formula  symmetry  theory  result
AgZn₂GaS₄  C2  MACE-MPA-0 (machine-learned potential)  cell volume V 339.7 Å³; number of atoms in the cell 16
B4PSb3  Amm2  PET-OMat-S (machine-learned potential)  cell volume V (Z = 2) 265.7 Å³; volume per atom 16.61 Å³
Ag₂PtMoTe₆  P-3  r2SCAN+rVV10  cell volume V 2065 Å³; number of formula units Z 8
fcc molybdenum  -  r2SCAN+rVV10  cell volume V 63.29 Å³; number of atoms in the cell 4; volume per atom 15.82 Å³
BaSr₂Hf₃O₉  P4/mmm  GGA-PBE  cell volume V 214.4 Å³; number of atoms in the cell 15
Sc₂TeSe₂  Immm  HSE06+D3  cell volume V 251.8 Å³; number of atoms in the cell 10
CaF2-type PtGa₂  -  GGA-PBE  cell volume V 217.0 Å³; number of formula units Z 4; volume per atom 18.09 Å³
TeSe  P3₂21  r2SCAN+D4  cell volume V 185.9 Å³; number of atoms in the cell 6
Pu4Sn3O4  I4/mmm  r2SCAN meta-GGA  cell volume V 456.9 Å³; number of formula units Z 2; volume per atom 20.77 Å³
Ag₃TaBr₂Cl₆  C2/m  r2SCAN+rVV10  cell volume V 610.3 Å³; number of formula units Z 2
TaW₂Mo  P2/m  GGA-PBEsol  cell volume V (Z = 1) 63.86 Å³
BaPtO3  P63mc  r2SCAN meta-GGA  cell volume V 156.5 Å³; number of atoms in the cell 10
SiSn  Cm  GFN1-xTB (tight binding)  cell volume V (24 atoms) 649.5 Å³
NiAs-type nickel monotelluride  P6₃/mmc  GGA-PBEsol  cell volume V (Z = 2) 70.78 Å³
LiYbW₂O₈  P2/c  B3LYP  cell volume V (24 atoms) 297.8 Å³; volume per atom 12.41 Å³
La₄Co₃FeO₁₂  P-1  r2SCAN meta-GGA  cell volume V (Z = 1) 225.8 Å³; volume per atom 11.29 Å³